YCl₃ (yttrium(III) chloride) [C2/m, monoclinic] was studied in r²SCAN+rVV10, where its magnetic moment per formula unit equals 0.00 μB.
Cr3Si-type Mo₃Al was studied in DFT-PBE, where its total spin moment per formula unit equals 0.00 μB.
CsIn(TeO3)BrCl [P-1] was studied in DFT-HSE06, where its total magnetic moment per formula unit equals 0.00 μB.
Rh₃Ni [P6₃/mmc, hexagonal] was studied in r²SCAN-L, where its magnetic moment equals 2.68 μB/formula unit.
Ra₃FeRuO₇ [I4mm, tetragonal] was studied in DFT-r2SCAN (remark: the magnetic order is undecided), where its magnetic moment equals 0.00 μB per formula unit.
Bi₁₄Te₁₃Se₈ [R3̄, rhombohedral] was studied in r²SCAN+rVV10, where its net magnetisation per formula unit equals 0.00 μB.
Within DFT-r2SCAN, RbBaI₃ [Cmcm, orthorhombic] is found to have a net magnetisation per formula unit of 0.00 μB.
Within DFT-r2SCAN, V₁₁S₁₆ [P1̄, triclinic] is found to have a total magnetization of 9.09 μB per formula unit.
Within DFT-r2SCAN, V₂B [P4₂/mnm, tetragonal] is found to have a net magnetic moment of 0.00 μB per formula unit.
Within DFT-r2SCAN, K₂LiLuH₆ [Fm3̄m, cubic] is found to have a total magnetic moment per formula unit of 0.00 μB.
Within DFT-r2SCAN, TiSnF₆ [P1, triclinic] is found to have a total magnetic moment per formula unit of 0.00 μB.
Within DFT-r2SCAN, UNi4B [P6/mmm] (remark: the magnetic order is undecided) is found to have a magnetic moment per formula unit of 1.72 μB.
YRuO4 [P21/c] was studied in DFT-r2SCAN, where its total magnetization equals 0.00 μB per formula unit.
Within DFT-r2SCAN, Li₂Se (dilithium selenide) [P4/nmm, tetragonal] is found to have a total spin moment per formula unit of 0.00 μB.
CaPb₂TeO₆ [R3̄, rhombohedral] was studied in DFT-r2SCAN, where its total spin moment equals 0.00 μB/formula unit.
warwickite MgGaO(BO₃) was studied in DFT-r2SCAN, where its total magnetic moment equals 0.00 μB per formula unit.
Np₃Tl [Pm3̄m, cubic] was studied in PBEsol+SOC (remark: another spin order may be lower), where its magnetic moment equals 10.31 μB per formula unit.
Hf₂W₆Be₆SiC₁₂ [C2/m, monoclinic] was studied in DFT-HSE06, where its total magnetization equals 0.00 μB per formula unit.
Sr₂Rh₆P₅ [I4/mmm, tetragonal] was studied in DFT-r2SCAN, where its total spin moment equals 0.00 μB per formula unit.
Within DFT-r2SCAN, Hf₅ZrFe₆ [Cmmm, orthorhombic] is found to have a total magnetic moment of 0.00 μB per formula unit.
Within DFT-r2SCAN, HgSbI [Imma, orthorhombic] is found to have a net moment per formula unit of 0.00 μB.
LiFeP₂O₇ (lithium iron(III) diphosphate) [P2₁, monoclinic] was studied in r²SCAN+U, where its magnetic moment per formula unit equals 0.00 μB.
PbAl₃Te₄ [P3̄m1, trigonal] was studied in r²SCAN+rVV10, where its total magnetic moment per formula unit equals 0.00 μB.
Within DFT-PBEsol, CsReF₆ [R3̄, rhombohedral] is found to have a total magnetic moment of 2.0 μB/formula unit.
Within DFT-r2SCAN, Fe₉Al₂B₉ [Cmcm, orthorhombic] is found to have a net magnetic moment of 15.69 μB/formula unit.
LaCuOI₂ [P4/nmm, tetragonal] was studied in r²SCAN+D4, where its total spin moment per formula unit equals 0.00 μB.
Within DFT-r2SCAN, Cu₇Sb₂Te₂ [P4mm, tetragonal] is found to have a magnetic moment per formula unit of 0.00 μB.
Within DFT-PBEsol, MnNiPdO₆ [P312, trigonal] (remark: another spin order may be lower) is found to have a net magnetic moment of 3.00 μB/formula unit.
CrSiTe3 [R-3] was studied in PBEsol+SOC, where its magnetic moment per formula unit equals 3.01 μB.
Within r²SCANh, In2Al3As5 [I-4m2] is found to have a magnetic moment per formula unit of 0.00 μB.
MnBe2B2 [I4/mmm] was studied in DFT-r2SCAN, where its total spin moment equals 0.00 μB/formula unit.
Sc₄Fe₂NiBe [R3̄m, rhombohedral] was studied in DFT-PBEsol, where its net moment equals 1.73 μB/formula unit.